Calculated properties

formula  symmetry  method  result  expt.
InBrCl4  C2/c  r2SCAN+rVV10  energy above hull 52 meV/atom; cohesive energy 2.53 eV/atom; density 2.90 g/cm³  -
Ag2CoAlF7  P-1  r2SCAN+U  energy above hull 6 meV/atom; density 5.19 g/cm³  -
NaScSnBr6  P-31c  r2SCAN+rVV10  energy above hull 40 meV/atom; cohesive energy 3.47 eV/atom; density 4.05 g/cm³; formation energy with spin-orbit coupling -1.499 eV/atom  -
K4GeO4 (potassium orthogermanate)  P2_1/c  r²SCAN  energy above hull 0.0 meV/atom; cohesive energy 3.89 eV/atom; density 2.93 g/cm³  -
Yb2Co3O8  C2  r2SCAN+U  energy above hull 45 meV/atom; density 7.72 g/cm³; formation energy with spin-orbit coupling -2.052 eV/atom  -
La2ZnSe4  Fd-3m  r2SCAN+rVV10  energy above hull 192 meV/atom; cohesive energy 4.72 eV/atom; density 5.22 g/cm³  La2ZnSe4 (phase not stated): density 5.68 g/cm³ (calculated from X-ray cell)
RbCoZnH6  P312  r²SCAN  energy above hull 0.0 meV/atom; cohesive energy 2.48 eV/atom; density 3.50 g/cm³  -
Mg2SeS  P3m1  r²SCAN  energy above hull 21 meV/atom; cohesive energy 3.78 eV/atom; density 2.71 g/cm³  -